DFT (r2SCAN) predicts that Co2Pd2Sn3Zr3 (space group I-4m2, no. 119) (remark: the magnetic order is undecided) has a net moment per formula unit of 2.36 μB. DFT-PBEsol gives Cs2Ge3Ir2Pt (space group Cmcm, no. 63) a total magnetic moment per formula unit of 0.00 μB. DFT (r2SCAN) gives LaMn2Si2 (space group Imma) a magnetic moment of 0.00 μB per formula unit. AM05 gives NbO4V (space group C2/m, no. 12) (remark: other calculations of this phase find no net moment) a magnetic moment of 2.00 μB per formula unit. DFT (r2SCAN) gives calcite-type BO3V a total spin moment of 2.0 μB per formula unit. DFT-PBE gives Nb4Ni4Si7 (space group I4/mmm) a net magnetic moment of 0.00 μB/formula unit. r2SCAN+rVV10 predicts that MgP4Si2Zn (space group I-4, no. 82) has a net magnetic moment of 0.00 μB per formula unit. r2SCAN+rVV10 predicts that NbW2Se2S3Cl (space group R3m) has a net moment of 0.00 μB/formula unit. r2SCAN+rVV10 predicts that Ga3Ir3Li3NbTa2 (space group P3m1, no. 156) has a total spin moment of 0.00 μB/formula unit. DFT (r2SCAN) gives Fe2Li2MgN10Ti5 (space group Cm, no. 8) a total magnetization per formula unit of 0.00 μ_B. DFT (r2SCAN) gives AgAu2Mn (space group I-4m2, no. 119) (remark: other calculations of this phase find no net moment) a magnetic moment of 4.43 μB per formula unit. vdW-DF2 gives Cu7Ni5 (space group P3m1, no. 156) (remark: another spin order may be lower) a magnetic moment of 1.60 μB/formula unit. r2SCAN+rVV10 predicts that CaO12Sr3Ti4 (space group C2, no. 5) has a magnetic moment of 0.00 μB/formula unit. hybrid DFT (HSE06) gives FeSi (space group Fm-3m) (remark: not the ground state) a magnetic moment of 2.75 μB/formula unit. DFT-PBE gives Al4Cr3Ni9 (space group P4/mmm, no. 123) (remark: another spin order may be lower) a magnetic moment per formula unit of 10.85 μB. r2SCAN+rVV10 gives CuMgSb (space group F-43m, no. 216) a magnetic moment per formula unit of 0.00 μB. r2SCAN+U gives O7PbV2 (space group C2, no. 5) a total spin moment of 0.00 μB/formula unit. DFT (r2SCAN) predicts that thortveitite-type In2O7Si2 has a magnetic moment of 0.00 μB per formula unit. DFT (r2SCAN) gives C2TeTh2 (space group C2/c, no. 15) a magnetic moment of 0.00 μB/formula unit. DFT (r2SCAN) gives CeF6Hg (space group Pmn2_1, no. 31) a magnetic moment of 0.00 μB per formula unit. DFT (r2SCAN) predicts that FeGePdRh (space group F-43m, no. 216) (remark: another spin order may be lower) has a total magnetization per formula unit of 3.53 μ_B. DFT (r2SCAN) gives Ba2ZnO2Te (space group P4/mmm) a net moment of 0.00 μB/formula unit. TASK predicts that F6LiRbRh (space group P312, no. 149) has a magnetic moment per formula unit of 1.00 μB. r2SCAN+rVV10 predicts that CsCuMgTe2 (space group I-4m2) has a total spin moment of 0.00 μB per formula unit.